First-principles data

Within DFT (r2SCAN), NiAlCr4S8 in #216 (T/K = 600) is found to have a cubic forces at classical thermal displacements percent of harmonic of 24, a four phonon percent of heat carrying phonons scattering of 12 and a tunnelling percent of conductivity of 4. Within DFT (r2SCAN), V8CN2 in C2/m is found to have a volume of 11.2 Å³ per atom. The neutral Ag vacancy (V_Ag) (site 3 of 3) in ordered BaAg2Sb0.5As1.5 in #115 (simulation box of 30 atoms) was studied in DFT (r2SCAN), where its mean outward shift of the defect site's first shell of neighbours equals -0.210 Å and its largest shift of a host atom equals 0.343 Å. SrCaCuGe2Si in #69 was studied in DFT (r2SCAN), where its elastic constant (C11) equals 173 GPa, its elastic constant (C12) equals 18.9 GPa, its elastic constant (C13) equals 41.9 GPa, its elastic constant (C22) equals 101 GPa, its elastic constant (C23) equals 19.5 GPa and its elastic constant (C33) equals 163 GPa. LiTl2SnBr5 in #36 was studied in r2SCAN+rVV10, where its mean Bader basin volume (Li) equals 3.8 Å³, its mean Bader basin volume (Tl) equals 30.7 Å³, its mean Bader basin volume (Sn) equals 25.0 Å³ and its mean Bader basin volume (Br) equals 37.4 Å³. K2Na3P3O10 in #15 was studied in DFT (r2SCAN), where its vibrational free energy (50 K) equals 79 meV/atom, its vibrational free energy (100 K) equals 77 meV/atom, its vibrational free energy (200 K) equals 66 meV/atom, its vibrational free energy (298 K) equals 47 meV/atom, its vibrational free energy (600 K) equals -43 meV/atom and its vibrational free energy (1000 K) equals -215 meV/atom. Sr2Pd in #62 was studied in DFT (r2SCAN), where its width of hyperbolic range equals 0.00 eV and its mean interband ε2 from 800 to 2500 nm equals 33. Within hybrid DFT (HSE06), Na2PdO2 in #71 is found to have a calculated band gap of 3.11 eV. the BaS3(001)/BeS(100) interface was studied in r2SCAN+rVV10, where its work of separation equals 1.25 J/m², its shortest distance across equals 2.12 Å and its interface dipole equals -1.12 eV. The N self-interstitial (N_i) in 3C-AlN was studied in r2SCAN with HSE06 band edges (remark: further charges may be stable), where its unpaired electrons (charge +3) equals 0.00, its unpaired electrons (charge +2) equals 1, its unpaired electrons (charge +1) equals 2, its unpaired electrons (charge 0) equals 1 and its unpaired electrons (charge -1) equals 0.00. Within DFT (r2SCAN), La3Zn2As6 in #12 is found to have an electrons per atom (filled shells, La 5d) of 2.0, an electrons per atom (filled shells, La 4f) of 0.2, a band centre from the Fermi level (filled shells, La 4f) of -1.87 eV, an electrons per atom (filled shells, Zn 3d) of 10, a band centre from the Fermi level (filled shells, Zn 3d) of -7.67 eV and an electrons per atom (filled shells, As 4s) of 1.6. the hexagonal La(0001)/W5Si3(110) interface was studied in r2SCAN+rVV10, where its work of separation equals 2.90 J/m², its shortest distance across equals 2.95 Å and its contact potential equals -1.29 eV. Within DFT (r2SCAN), Ca12Be17O29 in #216 is found to have a rms displacement along one axis at 0 K (Ca) of 0.045 Å, a rms displacement along one axis at 0 K (Be) of 0.060 Å and a rms displacement along one axis at 0 K (O) of 0.054 Å. MgSiF6 in #148 was studied in SevenNet-0 (machine-learned potential), where its elastic constant C44 equals 44.90 GPa, its Poisson's ratio (Hill average) equals 0.126, its longitudinal speed of sound in a polycrystal equals 5.546 km/s, its transverse speed of sound in a polycrystal equals 3.629 km/s and its elastic Debye temperature equals 518.1 K. Within HSE06+SOC, an AlSb/InAlAs (87.5% In) heterostructure on a (001) GaSb substrate is found to have an electron barrier from the first layer into the second of -1.237 eV, a hole barrier from the first layer into the second of 0.230 eV, a calculated first layer's gap of 1.456 eV and a calculated second layer's gap of 0.448 eV. Within r2SCAN+rVV10, VO(PO4) in P4/nmm is found to have an energy above hull of 21 meV/atom, a cohesive energy of 5.70 eV/atom and a density of 3.38 g/cm³. the Heusler Ni2NbAl(110) surface (top layer Ni2NbAl, then Ni2NbAl) was studied in DFT (r2SCAN), where its outer atoms move out from slab middle (Ni) equals -0.17 Å, its outer atoms move out from slab middle (Nb) equals 0.06 Å and its outer atoms move out from slab middle (Al) equals -0.01 Å. Within DFT (r2SCAN), AgGaAl6 in #123 is found to have a reflectance (450 nm) of 90 %, a reflectance (550 nm) of 90 %, a reflectance (633 nm) of 91 % and a reflectance (650 nm) of 91 %. The O vacancy (V_O) in CaLu2O4 in #62 (4c position, (x, y, z) = (0.49, 0.25, 0.29)) was studied in r2SCAN with HSE06 band edges (remark: further charges may be stable), where its zero phonon line (hole capture at charge +1) equals 3.03 eV, its relaxation energy (hole capture at charge +1) equals 1.11 eV, its mean phonon energy (hole capture at charge +1) equals 46 meV, its lower bound on the Huang Rhys factor (hole capture at charge +1) equals 24.2, its classical barrier to nonradiative capture (hole capture at charge +1) equals 0.83 eV and its emission peak if radiative (hole capture at charge +1) equals 1.92 eV. ZrTaCo2Ir2Zn2 in #115 was studied in DFT (r2SCAN), where its plasma frequency equals 3.81 eV, its rms Fermi velocity equals 5.50 ×10⁵ m/s, its resistivity times mean free path equals 19.1 ×10⁻¹⁶ Ω m², its lowest plasma frequency equals 3.52 eV, its highest plasma frequency equals 3.95 eV and its resistivity times mean free path along best axis equals 18.5 ×10⁻¹⁶ Ω m². The dilute limit of Ir doping in MoN in #194 was studied in DFT (r2SCAN) (remark: it replaces Mo), where its heat of solution at saturation equals 4.02 eV and its change of volume equals 1.2 Å³ per solute atom. NpIr3B2 in #191 was studied in DFT (r2SCAN), where its electrons per atom (filled shells, B 2p) equals 2.5 and its band centre from the Fermi level (filled shells, B 2p) equals -5.28 eV. Within DFT (r2SCAN), CePd2Al2 in #129 is found to have an energy of formation of -0.86 eV per atom. V3Ni4Ga2 in P-3m1 was studied in r2SCAN+SOC, where its magnetic anisotropy constant equals -0.078 MJ/m³ and its magnetic anisotropy energy equals -0.013 meV per magnetic atom.